{"formula": "Fe4S3", "sg": "Pna21", "xc": "r2SCAN+rVV10", "mass density [g/cm^3]": 4.37, "signed distance to the hull of all other phases (positive above) [meV per atom]": 99, "cohesive energy [eV per atom]": 4.49}
{"formula": "C18Br2F10N2S2", "sg": "P21/c", "case": "at 4 GPa", "xc": "HSE12", "calculated smallest direct gap [eV]": 3.044}
{"formula": "SrSnGeO5", "sg": "C2/c", "case": "(100) face", "xc": "r2SCAN+rVV10", "surface IP [eV]": 6.60}
{"formula": "NaPbCrF6", "sg": "P-31c", "xc": "DFT-HSE06", "calculated VBM–CBM gap [eV]": 5.18}
{"formula": "ordered GeTe0.8S0.2", "sg": "Imm2", "xc": "a search for surface states (r2SCAN+rVV10)", "remark": "a narrow gap among heavy atoms, without spin-orbit coupling", "calculated E_g(surface, semilocal) [eV]": 0.28}
{"formula": "CuAl2-type iron digermanide", "expt.": "ordered moment 1 μB (for Fe, 4.2 K, approximate)", "xc": "RPBE", "spin magnetic moment of Fe [Bohr magnetons]": 1.66}
{"formula": "RhPt3Bi4", "sg": "P2/m", "xc": "DFT-r2SCAN", "imaginary part of the interband dielectric function at 3 eV": 12, "imaginary part of the interband dielectric function at 5 eV": 7.1}
{"formula": "Ag2Cu(SeO3)2", "sg": "C2/m", "xc": "r2SCAN+U+rVV10", "mean combined spin moment of each Cu atom and the polarization it induces [Bohr magnetons]": 1}
{"formula": "LiHo4Ge4", "sg": "Pnma", "xc": "DFT-r2SCAN", "volume per atom [Å³/atom]": 22.0}
{"formula": "SrPb2", "sg": "P-3m1", "xc": "DFT-PBEsol", "G_H [GPa]": 14.56, "polycrystalline Young's modulus (Hill) [GPa]": 38.18, "elastic stiffness coefficient c11 [GPa]": 64.71, "elastic stiffness coefficient c12 [GPa]": 25.31, "elastic stiffness coefficient c13 [GPa]": 24.89, "elastic stiffness coefficient c33 [GPa]": 36.72}
{"formula": "SiNH6F", "sg": "R3m", "xc": "HSE06+D3", "lowest zone-centre optic mode frequency (negative when imaginary) [cm⁻¹]": -243.4}
{"formula": "SrZrO3", "sg": "Pnma", "case": "Bi substituting for Zr, 1 in 8", "xc": "DFT-r2SCAN", "lattice constant a [angstrom]": 5.873, "lattice constant b [angstrom]": 8.249, "c [angstrom]": 5.815, "avg. dopant–NN distance (6 neighbors) [angstrom]": 2.205, "change in average atomic volume [%]": 1.431}
{"formula": "BeCu2I4", "sg": "I-42m", "xc": "DFT-PBEsol", "lowest zone-centre optic mode frequency (negative when imaginary) [cm⁻¹]": 52.56, "direction-averaged optical dielectric constant": 5.495, "isotropically averaged refractive index n(λ → ∞)": 2.344, "signed birefringence (n_ε − n_ω)": -0.007}
{"formula": "ordered Ta0.5Nb0.5W3", "sg": "Amm2", "xc": "BEEF-vdW", "remark": "doubtful: it includes the strain energy of another functional's geometry", "total energy with respect to the P4/mmm-ordered phase [meV per atom]": 0.107}
{"formula": "Fe2Pt2O7", "sg": "C2/c", "case": "double counting: following, bands: pbesol, kelvin: 600, wavelength: 633", "xc": "PBEsol+DMFT at 600 K with no U on the anions", "energy gap of the paramagnetic state in the DFT+DMFT calculation of optical properties [eV]": 0.5, "DMFT reflectance at 633 nm [%]": 32, "absorption coefficient at a wavelength of 633 nm from dynamical mean-field theory [per μm]": 26.1, "photon energy at α = 5 × 10⁴ cm⁻¹ for an insulator in DMFT [eV]": 0.8, "DMFT solar absorptance of a 200 nm film [%]": 90}
{"formula": "Tl3Sr2UTe6", "sg": "C2/m", "xc": "r2SCAN+rVV10 shifted to the HSE06 gap", "calculated offset of the absorption onset above the band gap [eV]": 0.21, "photon energy hν at the 10 per micron onset of direct absorption [eV]": 1.07, "direct optical absorption coefficient α at λ = 589 nm [per μm]": 13, "limiting efficiency of a 0.5-micrometre-thick solar cell based on the direct absorption spectrum [%]": 20.9}